DFT results

1. Ti3PtC (Cmcm): r2SCAN field gradient Vzz (C) 0.36 ×10²¹ V/m²
2. La3MgAlS7 (#173), at 300 K: r2SCAN lattice thermal conductivity within one 100 nm grain (a) 1.1 W/(m K), lattice thermal conductivity within one 100 nm grain (b) 1.1 W/(m K), lattice thermal conductivity within one 100 nm grain (c) 2.0 W/(m K)